Computed values

According to DFT (r2SCAN), hexagonal Cl₃La₃O₆W (P6₃/m, #176) (at 600 K) has a lattice thermal conductivity κL of an individual 100 nm crystallite along the a axis of 1.1 W/(m K), a κL along b in a single 100 nm grain of 1.1 W/(m K) and a lattice contribution to the thermal conductivity along c within one grain of size 100 nm of 2.5 W/(m K).
According to DFT (r2SCAN), hexagonal CeCrGe₃ (P6₃/mmc, #194) has a reflectance at 450 nm of 52 %, a reflectance at 550 nm of 53 %, a reflectance at 633 nm of 55 % and a reflectance at 650 nm of 55 %.
According to PBEsol+U, rhombohedral InNaO₂ (R3̄m, #166) has a me* of 0.26 m0.
At the DFT (r2SCAN) level, FeIrPd (P4/nmm) shows an iron 3d occupation number per atom of 6.4, a DOS-weighted average of E − EF over occupied Fe 3d states of -3.75 eV, an iridium 5d occupation number per atom of 8.0, a DOS-weighted average of E − EF over occupied Ir 5d states of -3.60 eV, a palladium 4d occupation number per atom of 9.4 and a DOS-weighted average of E − EF over occupied Pd 4d states of -2.96 eV.